Computed values

Task: estimate the hybrid DFT (HSE06) result for ZrMnZn4 (space group F-43m).
Answer: lowest ω_opt(Γ) (< 0 if imaginary) 84.54 cm⁻¹

Task: estimate the EAM (force field) result for Mo2Ag2Cu (space group I4mm) (remark: doubtful: it relaxed to a cell whose proportions differ from the given one's by over 8%).
Answer: lowest ω_opt(Γ) (< 0 if imaginary) 72.09 cm⁻¹

Task: estimate the hybrid DFT (HSE06) result for Cd₃GeN (space group Pm-3m).
Answer: lowest ω_opt(Γ) (< 0 if imaginary) -27.62 cm⁻¹

Task: estimate the DFT (PBEsol) result for LaRhTe (space group F-43m).
Answer: lowest ω_opt(Γ) (< 0 if imaginary) 99.61 cm⁻¹ and birefringence (ne − no) 0.000

Task: estimate the PET-OMat-S (machine-learned potential) result for NbMoCN (space group R3m) (on the lattice of NbZrCN).
Answer: lowest ω_opt(Γ) (< 0 if imaginary) 122.3 cm⁻¹

Task: estimate the DFT (r2SCAN) result for CsRb₂InBr₃Cl (space group Pm) (+1.6% biaxial strain in the (001) plane, other dimensions held).
Answer: lowest ω_opt(Γ) (< 0 if imaginary) -25.20 cm⁻¹, average high-frequency dielectric constant 2.784 and zero-frequency electronic refractive index (directional average) 1.669

Task: estimate the r2SCAN+D3(BJ) result for In₄Se₃S (space group R3m) (at 0.5 GPa).
Answer: lowest ω_opt(Γ) (< 0 if imaginary) 20.78 cm⁻¹

Task: estimate the DFT (PBEsol) result for Y₂C₃N₆ (space group C2/m) (+2.4% biaxial strain in the (001) plane).
Answer: lowest ω_opt(Γ) (< 0 if imaginary) 102.0 cm⁻¹, average high-frequency dielectric constant 4.526 and zero-frequency electronic refractive index (directional average) 2.127

Task: estimate the MACE-MPA-0 (machine-learned potential) result for SnSi2O6 (space group Ima2).
Answer: lowest ω_opt(Γ) (< 0 if imaginary) -53.68 cm⁻¹

Q: What does SevenNet-l3i5 (machine-learned potential) give for intermetallic Ca₃AuSn₂ (space group P4/mmm)?
A: The lowest ω_opt(Γ) (< 0 if imaginary) is 40.42 cm⁻¹.

Q: What does SevenNet-l3i5 (machine-learned potential) give for Hf2Zr2C (space group P-3m1)?
A: The lowest ω_opt(Γ) (< 0 if imaginary) is 51.66 cm⁻¹.

Task: estimate the DFT (PBEsol) result for intermetallic ZnMg₂ (space group I4/mcm).
Answer: lowest ω_opt(Γ) (< 0 if imaginary) 114.1 cm⁻¹